Crystal, Symmetry, Case, Method, Remark, Result, experiment
perovskite CsCdF3, -, -, SCAN, doubtful, hole effective mass m_h* harmonically averaged over directions 0.948 m_e, -
NaGeH3, R3m, -, DFT (r2SCAN), -, compression modulus 14 GPa, -
ZrOTe, P4/nmm, -, r2SCAN+rVV10, -, mass per unit volume 6.53 g/cm^3; ΔE vs. competing phases 21 meV atom⁻¹; atomization energy per atom 6.19 eV per atom, -
AlPO4, I23, -, DFT (r2SCAN), -, magnetic moment 0.0 Bohr magnetons per atom, -
CoAl, Pm-3m, on the lattice of RuAl, rev-vdW-DF2, -, magnetic moment 0.0 Bohr magnetons per atom, -
"rhodium with successive overlayers of Co2, Re1 and Zn1", -, -, spin-polarised PBEsol, -, WF 4.81 eV; W_sep of the cap 6.09 J/m², -
Ca2Ga2O5, Ima2, -, DD-r2SCANH with spin-orbit coupling, -, difference between the lowest direct and fundamental band gaps (E_dir − E_g) in DD-r2SCANH 0.00 eV, -
ε-InSe, -, "two-dimensional crystal, 2 layers", PBE+D3(BJ), -, cleaving energy 0.3 J/m², -
BeTe, F-43m, +2.4% biaxial strain in the (110) plane, GW (G0W0@PBE), -, calculated band gap 2.6 eV, unstrained BeTe (F-43m): band gap = 2.8 eV (indirect)
Na2Ni3S4, Fddd, -, hybrid DFT (HSE06), -, calculated band gap 1.8 eV, -
Ra5Ba, Cmmm, -, PBEsol with the coupling to phonons, -, electronic specific heat coefficient γ 18.94 mJ/(mol K²), -
LiMoO2, F-43m, -, DFT (r2SCAN), -, formation energy from the elements -2.1 eV per atom, -